Crystal; Space group; System; Functional; Remark; Result
InGaZnO4 (IGZO); P2/m; defect pair of a gallium-site vacancy and gallium-site silicon, an ordered alloy; HSE; "Si_Ga–v_Ga can rearrange into a lower defect; v_Ga can rearrange into a lower defect"; binding energy (positive if they attract) (Si_Ga(+1) + v_Ga(-3) → Si_Ga–v_Ga(-2)) 1.44 eV
Pd2VSe3; P21/m; -; r2SCAN+rVV10; -; formation energy -0.45 eV per atom
ordered Mg0.5Hg0.5S; P3m1; sulfur-site vacancy, site 1a at 0 0 0.63; r2SCAN with HSE06 band edges; -; "transition level above valence band (+2/0) 0.84 eV; transition level below conduction band (+2/0) 0.88 eV"
CeAuAl; Pnma; -; r²SCAN; -; "field gradient Vzz (Al) 1.21 ×10²¹ V/m²; field gradient's asymmetry (Al) 0.34; quadrupole coupling size (Al) 4.28 MHz; highest NQR line (Al) 1.26 MHz"
YCuOSe; P4/nmm; yttrium-site zirconium; r2SCAN with HSE06 band edges; -; "zero phonon line (hole capture at charge 0) 1.79 eV; relaxation energy (hole capture at charge 0) 0.60 eV; mean phonon energy (hole capture at charge 0) 22 meV; classical barrier to nonradiative capture (hole capture at charge 0) 0.60 eV; emission peak if radiative (hole capture at charge 0) 1.19 eV; emission width at 300 K (hole capture at charge 0) 0.43 eV"
La2PdCu2; C2/m; -; r²SCAN; -; elastic constant (C46) -0.2 GPa
TaCr2B4; Immm; -; MN12-L; -; calculated band gap 0.00 eV
RbNi(CN)2Cl; I4/mmm; -; r²SCAN; -; density 2.82 g/cm³